Calculated properties

With DFT (r2SCAN), we obtain for Ag5AuSn2 in Pbam a plasma frequency of 7.10 eV, a rms Fermi velocity of 11.1 ×10⁵ m/s, a resistivity times mean free path of 11.2 ×10⁻¹⁶ Ω m², a lowest plasma frequency of 7.03 eV, a highest plasma frequency of 7.20 eV and a resistivity times mean free path along best axis of 10.6 ×10⁻¹⁶ Ω m². With DFT (r2SCAN), we obtain for Ti4Zr3As4 in Immm a plasma frequency of 2.80 eV, a rms Fermi velocity of 3.20 ×10⁵ m/s, a resistivity times mean free path of 20.9 ×10⁻¹⁶ Ω m², a lowest plasma frequency of 2.65 eV, a highest plasma frequency of 2.92 eV and a resistivity times mean free path along best axis of 18.6 ×10⁻¹⁶ Ω m².